Computed values

compound; space group; method; result
rhombohedral SrNiF₆(101̄0)/tetragonal SnO₂(110) heterojunction; -; r²SCAN+rVV10 with HSE06 band edges; "valence band offset (SrNiF₆ relative to SnO₂) -2.36 eV; conduction band offset (SrNiF₆ relative to SnO₂) -1.38 eV"
orthorhombic MgAg₆Zn₅; Cmmm; r²SCAN; "real permittivity ε′ at 633 nm -12; optical dielectric constant (imaginary part, 633 nm) 3.8"